According to PET-OMAD-S (machine-learned potential), Ga3Ge2Mg3Pt [P-62m] has a cell volume (9 atoms) of 158.2 Å³.
At the PBEsol level, Co4Rh [I4/m] shows a cell volume (10 atoms) of 112.1 Å³.
At the r2SCAN+rVV10 level, LiZnPO4 [I-4] shows a cell volume of 162.6 Å³ and a number of atoms in the cell of 14.
According to MACE-MPA-0 (machine-learned potential), GaO3Sc [P63/mmc] has a cell volume of 113.7 Å³ and a number of atoms in the cell of 10.
At the r2SCAN level, Na3Np3S8Zr [R-3m] shows a cell volume (hexagonal axes, 45 atoms) of 1117 Å³.
According to MS2, ordered Zr0.5Ti0.5N [P4/mmm] has a cell volume of 43.48 Å³ and a number of atoms in the cell of 4.
According to r2SCAN+rVV10, Bi6Cs2Pb5Ti9 [R3m] has a cell volume (hexagonal axes, 66 atoms) of 1782 Å³ and a volume per atom of 27.00 Å³.
According to SevenNet-l3i5 (machine-learned potential), CoF3K [P4/mmm] has a cell volume of 68.61 Å³ and a number of atoms in the cell of 5.